Crystal	Symmetry	Functional	Result
CsAuPSe2S	C2/m	r2SCAN+rVV10	conduction-band density-of-states effective mass 0.85 mₑ; effective density of states for electrons at T = 300 K 2e+19 per cm³; energy offset of the second conduction band from the first 0.38 eV; valence-band hole effective mass 1.1 mₑ; density-of-states mass m_d* for holes 2.2 mₑ; valence-band effective DOS at 300 K 8.3e+19 per cm³
PbPuO4	Pbcm	r2SCAN meta-GGA	conduction-band density-of-states effective mass 6.7 mₑ; effective density of states for electrons at T = 300 K 4.4e+20 per cm³; separation between the lowest conduction band and the next one of the same spin 0.00 eV; exchange splitting between the conduction band minima of the two spin channels 0.80 eV; valence-band hole effective mass 10 mₑ; density-of-states mass m_d* for holes 9.4 mₑ
AlPtTcHf	F-43m, #216	r2SCAN meta-GGA	conduction-band density-of-states effective mass 1.2 mₑ; effective density of states for electrons at T = 300 K 3.3e+19 per cm³; energy offset of the second conduction band from the first 0.00 eV; valence-band hole effective mass 0.14 mₑ; density-of-states mass m_d* for holes 0.46 mₑ; valence-band effective DOS at 300 K 7.8e+18 per cm³
TiZnBi2O6	Amm2, #38	r2SCAN meta-GGA	conduction-band density-of-states effective mass 0.79 mₑ; effective density of states for electrons at T = 300 K 1.8e+19 per cm³; energy offset of the second conduction band from the first 1.02 eV; valence-band hole effective mass 3.9 mₑ; density-of-states mass m_d* for holes 9.1 mₑ; valence-band effective DOS at 300 K 6.9e+20 per cm³
Mg2CaAsP	P3m1, #156	r2SCAN meta-GGA	conduction-band density-of-states effective mass 1.6 mₑ; effective density of states for electrons at T = 300 K 5.3e+19 per cm³; energy offset of the second conduction band from the first 1.20 eV; valence-band hole effective mass 0.52 mₑ; density-of-states mass m_d* for holes 0.67 mₑ; valence-band effective DOS at 300 K 1.4e+19 per cm³
V4MnCu3O14	P1, #1	r2SCAN+U	conduction-band density-of-states effective mass 7.3 mₑ; effective density of states for electrons at T = 300 K 5e+20 per cm³; separation between the lowest conduction band and the next one of the same spin 0.04 eV; valence-band hole effective mass 27 mₑ; density-of-states mass m_d* for holes 14 mₑ; valence-band effective DOS at 300 K 1.3e+21 per cm³
SrSnSiO5	C2/c	r2SCAN meta-GGA	conduction-band density-of-states effective mass 0.44 mₑ; effective density of states for electrons at T = 300 K 7.2e+18 per cm³; energy offset of the second conduction band from the first 2.73 eV; valence-band hole effective mass 2.5 mₑ; density-of-states mass m_d* for holes 7.0 mₑ; valence-band effective DOS at 300 K 4.6e+20 per cm³
AlLuO3	P6_3/mmc, #194	r2SCAN meta-GGA	conduction-band density-of-states effective mass 0.39 mₑ; effective density of states for electrons at T = 300 K 6.1e+18 per cm³; energy offset of the second conduction band from the first 0.93 eV; valence-band hole effective mass 1.3 mₑ; density-of-states mass m_d* for holes 2.1 mₑ; valence-band effective DOS at 300 K 7.4e+19 per cm³